According to DFT-r2SCAN, La₃Ta₂N₆ (#139) has a unit-cell volume (Z = 2) of 334.2 Å³.
At the r2SCAN+rVV10 level, CsPbRhCl6 (P312) shows a unit cell volume of 303.9 Å³ and a number of atoms in the cell of 9.